Within r2SCAN+rVV10, Ga3ZnCoGd (Cmcm) is found to have a volume of the unit cell of 396.0 Å³ and a number of formula units Z of 4.

Lu3Sc3Al2N (Fmm2) was studied in N12, where its conventional cell volume (Z = 4) equals 742.7 Å³.